Calculated properties

When the (210) facet of Sc₂BiTe (Pbcm) is calculated with DFT (r2SCAN), the work function Φ is 4.16 eV.